DFT results

cubic LaH3 (lanthanum trihydride) (Fm-3m) / r²SCAN+rVV10 / cell volume V: 171.4 Å³ / number of formula units Z: 4
orthorhombic MnGaAlO4 (Cmcm) / r²SCAN+U / unit-cell volume: 315.3 Å³ / number of atoms in the cell: 28